Simulation summary

| Compound | Space group | Theory | Result |
|---|---|---|---|
| L21 Ni$_{2}$VGa | - | DFT (r2SCAN) | mismatch between the filled Ni d states and palladium's 0.51 eV |
| Hf$_{2}$TiCrN$_{4}$ | P2/m | MACE-MPA-0 (machine-learned potential) | lowest optical phonon at the zone centre (negative if imaginary) 78.11 cm⁻¹ |
| CsLu$_{2}$BiO$_{6}$ | C2/m | hybrid DFT (HSE06) | theoretical band gap 3.3 eV |
| BaMgSnS$_{4}$ | Ama2 | hybrid DFT (HSE06) | theoretical least direct gap 3.68 eV |